Computed values

With HSE06+D3, we obtain for trigonal Pd2In3 (space group P-3m1, trigonal) a cell volume of 95.15 Å³ and a number of formula units Z of 1.

With r²SCAN, we obtain for V2Pd5Pt (space group Pbam) a cell volume of 234.2 Å³ and a number of formula units Z of 2.

With LDA, we obtain for tetragonal InGaN2 (space group P-4m2, tetragonal) a cell volume V of 52.54 Å³, a number of formula units Z of 1 and a volume per atom of 13.14 Å³.

With MACE-MPA-0 (machine-learned potential), we obtain for cubic InSn3 (space group Fm-3m, cubic) a unit cell volume (16 atoms) of 439.2 Å³ and a volume per atom of 27.45 Å³.

With GFN1-xTB (tight binding), we obtain for trigonal SiGe (space group P3m1, trigonal) a cell volume of 184.8 Å³ and a number of formula units Z of 4.

Calculations on monoclinic Ga8P3As4Sb (space group Pm, monoclinic) with HSE yield a cell volume of 362.3 Å³ and a number of formula units Z of 1.

Calculations on monoclinic K2TlBi3S6 (space group C2/m, monoclinic) with MACE-MPA-0 (machine-learned potential) yield a volume of the unit cell of 671.4 Å³ and a number of atoms in the cell of 24.

Calculations on tetragonal La2Cu2In (space group P4/mbm, tetragonal) with GGA-PBE yield a unit cell volume (Z = 2) of 246.0 Å³ and a volume per atom of 24.60 Å³.

Calculations on Li2NbO3 (space group C2/m) with SevenNet-0 (machine-learned potential) yield a unit cell volume (24 atoms) of 240.5 Å³.

With GGA-PBEsol, we obtain for orthorhombic SnS2 (space group Pnnm, orthorhombic) a cell volume of 146.5 Å³, a number of atoms in the cell of 6 and a volume per atom of 24.42 Å³.

With SevenNet-0 (machine-learned potential), we obtain for rhombohedral Sc6InN7 (space group R-3m, rhombohedral) a conventional cell volume (hexagonal axes, 42 atoms) of 489.8 Å³.

With r2SCAN+rVV10, we obtain for rhombohedral FeRhO2(OH)2 (space group R3m, rhombohedral) a conventional cell volume (hexagonal axes) of 220.8 Å³ and a number of atoms in the cell of 24.